We ran r2SCAN+U on Ca4V2O9 (space group P2_1/m, monoclinic) and found that its volume of the conventional unit cell (30 atoms) is 495.0 Å³ and its volume per atom is 16.50 Å³.

We ran DFT (PBEsol) on PbCdTe2 (space group P3m1, trigonal) and found that its cell volume (Z = 1) is 156.6 Å³ and its volume per atom is 39.15 Å³.

We ran r2SCAN0 on KLiSiF6 (space group P6_3mc, hexagonal) and found that its volume of the conventional unit cell (18 atoms) is 233.1 Å³.

We ran HISS on Ag2ZnGeS4 (space group Pc, monoclinic) and found that its unit cell volume is 345.3 Å³, its number of formula units Z is 2 and its volume per atom is 21.58 Å³.

When TlCdF3 (space group Pm-3m) is calculated with MS1, the volume of the conventional unit cell is 88.84 Å³ and the number of formula units Z is 1.

When ScPdB (space group F-43m, cubic) is calculated with r2SCAN meta-GGA, the cell volume V is 176.3 Å³ and the number of formula units Z is 4.

When Si2N2O (space group Cmc21) is calculated with PET-MAD-S 1.6+D3(BJ) (machine-learned potential), the unit cell volume is 235.4 Å³ and the number of formula units Z is 4.

When ZrV2N3 (space group P4/nmm) is calculated with HSE06 hybrid DFT, the unit cell volume (Z = 2) is 118.4 Å³.

When Zr2CN (space group P4/mmm) is calculated with SevenNet-l3i5 (machine-learned potential), the unit-cell volume is 51.11 Å³ and the number of atoms in the cell is 4.

When PdAg (space group P-6m2, hexagonal) is calculated with r2SCAN meta-GGA, the cell volume (Z = 1) is 31.97 Å³ and the volume per atom is 15.98 Å³.

We ran rigid-ion Morse (force field) on SnSi2O6 (space group C2) and found that its volume of the unit cell is 266.6 Å³ and its number of formula units Z is 2.

We ran DFT (PBEsol) on MgCd3S3Se (space group Cm, monoclinic) and found that its unit cell volume is 399.5 Å³ and its number of formula units Z is 2.

We ran r2SCAN meta-GGA on CaTiVCo2Sb3 (space group P3m1, trigonal) and found that its unit cell volume (Z = 1) is 158.9 Å³.

We ran r2SCAN+U on Pr4Mn3GeO12 (space group P-1, triclinic) and found that its volume of the unit cell (Z = 2) is 486.4 Å³.

We ran MN15 on KRb2P (space group Fm-3m, cubic) and found that its conventional cell volume (Z = 4) is 570.0 Å³ and its volume per atom is 35.63 Å³.

When AuTlMn3O8 (space group Cm) is calculated with DFT (PBEsol), the unit-cell volume (26 atoms) is 296.6 Å³.

We ran DFT (PBEsol) on AlB2SbAs2 (space group Cm, monoclinic) and found that its cell volume V (Z = 2) is 208.2 Å³ and its volume per atom is 17.35 Å³.

When LaCoSn5 (space group P4/mmm) is calculated with HSE06 hybrid DFT, the volume of the conventional unit cell is 165.9 Å³ and the number of formula units Z is 1.

When SrGeH6 (space group R-3m) is calculated with HSE06 hybrid DFT, the unit cell volume (hexagonal axes, 24 atoms) is 248.2 Å³ and the volume per atom is 10.34 Å³.

When HfPd3Au2 (space group Cmmm, orthorhombic) is calculated with BEEF-vdW, the conventional cell volume (Z = 2) is 205.8 Å³ and the volume per atom is 17.15 Å³.

When KBiHf2O6 (space group P4/mmm, tetragonal) is calculated with r2SCAN meta-GGA, the volume of the conventional unit cell (10 atoms) is 136.6 Å³.

When AlPSe3 (space group C2/m) is calculated with rVV10, the volume of the conventional unit cell is 524.2 Å³ and the number of formula units Z is 4.

We ran DFT-LDA on CoFePt2Ni4 (space group Pmmm, orthorhombic) and found that its volume of the conventional unit cell (Z = 1) is 91.84 Å³.

We ran vdW-DF2 on BaPdSi3 (space group Fmm2) and found that its unit cell volume (Z = 4) is 446.2 Å³.

We ran HSE06 hybrid DFT on Zn3Si2GeP6 (space group C2, monoclinic) and found that its conventional cell volume is 464.9 Å³ and its number of atoms in the cell is 24.

We ran r2SCAN+rVV10 on TlNCl (space group Immm, orthorhombic) and found that its cell volume V (Z = 4) is 337.6 Å³ and its volume per atom is 28.13 Å³.

We ran DFT (PBE) on Re2B (space group I4/mcm, tetragonal) and found that its cell volume (Z = 4) is 140.2 Å³.

We ran SevenNet-l3i5 (machine-learned potential) on CaPbHf2O6 (space group Pmm2, orthorhombic) and found that its cell volume V is 142.9 Å³, its number of atoms in the cell is 10 and its volume per atom is 14.29 Å³.

When rock-salt CdO is calculated with SCAN, the conventional cell volume is 103.8 Å³, the number of formula units Z is 4 and the volume per atom is 12.97 Å³.

We ran GFN1-xTB (tight binding) on SnSi6C4Ge3 (space group R3m, rhombohedral) (remark: doubtful: it relaxed to a cell whose proportions differ from the given one's by over 8%) and found that its unit cell volume (hexagonal axes) is 667.3 Å³ and its number of formula units Z is 3.

We ran r2SCAN meta-GGA on Co3OsSb12 (space group R-3) and found that its unit-cell volume (hexagonal axes, Z = 3) is 1144 Å³ and its volume per atom is 23.84 Å³.

We ran DFT (PBE) on Au3Cu3Bi2 (space group Amm2, orthorhombic) and found that its cell volume (Z = 2) is 311.3 Å³.